Computed values

Calculations on TaPd<sub>2</sub>Te<sub>3</sub> [No. 11] with r2SCAN+rVV10 yield a ΔH<sub>f</sub> of -0.43 eV/atom.

Calculations on ThCu<sub>2</sub>Sn<sub>2</sub> [No. 129] with r2SCAN yield a number of electrons in occupied 6d states per Th atom of 2.9, a mean energy of the filled thorium 6d states measured from the Fermi level of -2.85 eV, a number of electrons in occupied 5f states per Th atom of 0.5, a mean energy of the filled thorium 5f states measured from the Fermi level of -1.76 eV, a number of electrons in occupied 3d states per Cu atom of 9.7 and a mean energy of the filled copper 3d states measured from the Fermi level of -3.79 eV.

Calculations on Zr<sub>6</sub>Rh<sub>5</sub>Zn [No. 71] with r2SCAN yield an interband ε<sub>2</sub> at 0.5 eV of 150, an interband ε<sub>2</sub> at 0.75 eV of 67, an interband ε<sub>2</sub> at 1 eV of 45, an interband ε<sub>2</sub> at 1.25 eV of 30, an interband ε<sub>2</sub> at 1.5 eV of 22 and an interband ε<sub>2</sub> at 2 eV of 15.

With r2SCAN, we obtain for Y<sub>8</sub>NiAg<sub>2</sub> [No. 8] a ΔH<sub>f</sub> of -0.10 eV/atom.

Calculations on AuZnAs [No. 216] with HSE06 yield an average DOS within approximately ±0.4 eV of the Fermi level of 0.210 states/eV per atom.

Calculations on C16H15N [P21] with HSE06 yield a calculated smallest direct gap of 3.38 eV and a calculated SOC-corrected band gap of 3.38 eV.

With r2SCAN, we obtain for BaLa<sub>7</sub>Mg<sub>5</sub>Nb<sub>3</sub>O<sub>24</sub> [No. 8] an energy above the ground-state hull of 19 meV/atom, a cohesion energy of 6.51 eV/atom and a mass density of 6.18 g/cm3.

Calculations on Ba<sub>2</sub>Zn<sub>4</sub>AlSi<sub>3</sub> [No. 115] with r2SCAN yield a reflectance at 450 nm of 57 %, a reflectance at 550 nm of 49 %, a reflectance at 633 nm of 48 % and a reflectance at 650 nm of 47 %.

With HSE06, we obtain for Sr<sub>2</sub>HgAsSb (100) [No. 36] (slab thickness = 4.6 Å) an average nearest-neighbor distance ⟨d<sub>NN</sub>⟩ of 2.866 Å, a distance between the top and bottom atomic planes of the slab of 3.163 Å and a smallest interatomic separation of 2.714 Å.

With HSE06, we obtain for GaAlS<sub>2</sub>Se [No. 8] (+1% (100) biaxial strain, out-of-plane dimension fixed) a lowest ω<sub>opt</sub>(Γ) (< 0 if imaginary) of 89.56 cm⁻¹.

Calculations on C<sub>13</sub>H<sub>19</sub>NO<sub>5</sub> [No. 4] with r2SCAN+rVV10 yield an average Bader volume per C atom of 8.4 Å3, an average Bader volume per H atom of 6.0 Å3, an average Bader volume per O atom of 15.8 Å3 and an average Bader volume per N atom of 11.1 Å3.

Calculations on Cu<sub>2</sub>HgSiTe<sub>3</sub>S [No. 8] with r2SCAN + spin-orbit coupling (remark: The undoped crystal's own electrons and holes change the coefficient by 10 μV/K or more up to 10¹⁸ per cm³ at 300 K, up to 10¹⁹ at 600 K and up to 10²⁰ at 900 K, and the second set's often at heavier doping and lower temperature too. Those values, of which some even have their sign reversed, hang on the gap, and on giving electrons and holes the same relaxation time. r2SCAN usually makes a gap too narrow. HSE06 gives these bands a gap of 0.70 eV) yield a lowest principal conductivity over scattering time at 300 K without doping of 0.017 ×10¹⁸ per Ω m s, a lowest principal conductivity over scattering time at 600 K without doping of 0.28 ×10¹⁸ per Ω m s and a lowest principal conductivity over scattering time at 900 K without doping of 0.97 ×10¹⁸ per Ω m s.

Calculations on CePd₂Al₃In₅ [Cm] with PBEsol yield a magnetic moment per atom of 0.09 μB/atom.

With HSE06, we obtain for YIr<sub>2</sub>O<sub>6</sub> [No. 162] a size of the largest magnetic moment inside any iridium atomic sphere of 0.67 μ_B and a size of the largest magnetic moment inside any oxygen atomic sphere of 0.17 μ_B.

With r2SCAN+U+rVV10, we obtain for NiHfCl<sub>6</sub> [No. 163] (600 K) a lattice thermal conductivity (κ<sub>l</sub>) along [100] of 1.4 W/(m·K) and a κ<sub>L</sub>,b of 1.4 W/(m·K).

Calculations on holes in Cu<sub>2</sub>SiS<sub>3</sub> [No. 36] with HSE06 + spin-orbit coupling yield a peak relaxation-time-normalized power factor at 300 K of 7.5 ×10¹⁰ W/(m K² s), a peak relaxation-time-normalized power factor at 600 K of 26 ×10¹⁰ W/(m K² s) and a peak relaxation-time-normalized power factor at 900 K of 45 ×10¹⁰ W/(m K² s).

Calculations on NaPTeO<sub>5</sub> [No. 2] with r2SCAN yield a C<sub>45</sub> of 3.9 GPa, a C<sub>46</sub> of 7.8 GPa and a C<sub>56</sub> of -2.1 GPa.

With r2SCAN+rVV10, we obtain for CaCu [No. 194] an unscreened Drude plasma energy of 4.82 eV, a minimum principal-axis bare plasma energy ħω_p,min of 4.72 eV, a negative of the ratio of the real to the imaginary part of the permittivity at 633 nm of 1.7, an absorptance averaged over the solar spectrum in the opaque limit of 28 % and a T<sub>vis</sub> of a 10 nm film of 58 %.

With r2SCAN, we obtain for CuGaAl [No. 131] a volume-normalized absorption cross section of a small nanosphere in water (400–700 nm) of 12 μm²/μm³ and a volume-normalized absorption cross section of a small nanosphere in water (700–1350 nm) of 4.7 μm²/μm³.

With r2SCAN, we obtain for Gd<sub>2</sub>MoO<sub>3</sub>(SeO<sub>3</sub>)<sub>3</sub> [No. 2] a bulk modulus K of 78 GPa.

With r2SCAN, we obtain for Pd<sub>3</sub>SbTe [No. 26] a nearest-neighbour Pd–Sb distance of 2.60 Å and a nearest-neighbour Pd–Te distance of 2.65 Å.

Calculations on C4H4BrCu3N6 [P-1] with r2SCAN+rVV10 yield a hole effective mass along a direction 13° from [110] of 16 m_e and a hole effective mass along a direction 10° from [1−10] of 19 m_e.

With r2SCAN, we obtain for Ti<sub>7</sub>Mn<sub>8</sub>Sn<sub>5</sub> [No. 119] a V/N of 16.7 Å^3/atom.

With r2SCAN, we obtain for Li<sub>2</sub>PbGeO<sub>4</sub> [No. 31] an energy above the ground-state hull of 25 meV/atom, a cohesion energy of 4.54 eV/atom, a mass density of 5.94 g/cm3 and an E<sub>form</sub> (SOC) of -1.851 eV/atom.

Calculations on Mg2NiO3 [Immm] with r2SCAN+U yield an energy above the ground-state hull of 3 meV/atom and a mass density of 4.66 g/cm3.

With r2SCAN+rVV10, we obtain for BaGeSb [No. 187] a number of electrons in occupied 5p states per Ba atom of 6.0, a mean energy of the filled barium 5p states measured from the Fermi level of -13.97 eV, a number of electrons in occupied 4s states per Ge atom of 1.7, a mean energy of the filled germanium 4s states measured from the Fermi level of -7.90 eV, a number of electrons in occupied 4p states per Ge atom of 3.1 and a mean energy of the filled germanium 4p states measured from the Fermi level of -2.65 eV.

With vdW-DF2, we obtain for USeTe (110) [No. 62] (slab thickness = 7.3 Å) a highest spin magnetic moment among all atomic sites of 2.323 μ_B.

With r2SCAN+rVV10 shifted to the HSE06 gap, we obtain for Cs3LaPu2S6 [C2/m] a refractive index in the long-wavelength limit of 2.13, an electronic contribution to the dielectric constant of 4.54, a 589 nm refractive index of 2.24, a birefringence in the long-wavelength limit of 0.146, a birefringence value (Δn) at λ = 589 nm of 0.215 and a direct optical absorption onset E<sub>onset</sub> at 1 μm⁻¹ of 2.59 eV.

Calculations on Hf<sub>2</sub>NbC<sub>3</sub> [No. 164] with r2SCAN yield a C<sub>11</sub> of 541 GPa, a C<sub>12</sub> of 128 GPa, a C<sub>13</sub> of 138 GPa, a C<sub>33</sub> of 530 GPa, a C<sub>44</sub> of 217 GPa and a C<sub>14</sub> of 17.0 GPa.

Calculations on Ti<sub>2</sub>MoSn [No. 123] with r2SCAN yield a Drude plasma energy ħΩ_p of 3.34 eV, a root mean square (RMS) electron velocity on the Fermi surface of 3.60 ×10⁵ m/s, a λ × ρ<sub>0</sub> of 17.6 ×10⁻¹⁶ Ω m², a minimum unscreened plasma frequency of 3.17 eV, a largest intraband plasma frequency of 3.65 eV and a product of bulk resistivity and mean free path (ρ<sub>0λ</sub>) along the optimal axis of 14.2 ×10⁻¹⁶ Ω m².

Calculations on Fe5CoPd2Pt2 [Pmm2] with HSE06 yield a highest spin magnetic moment among all atomic sites of 3.572 μ_B.

With r2SCAN+rVV10, we obtain for Ag15Nb2V3S20 [P-42m] a ratio of bulk modulus to shear modulus of 2.71, a longitudinal speed of sound of 3.13 km s⁻¹, a shear-wave speed c<sub>s</sub> of 1.56 km s⁻¹, a Debye-averaged speed of sound of 1.75 km s⁻¹, a Θ<sub>D</sub> of 175 K and a lower limit of lattice thermal conductivity of 0.39 W/(m·K).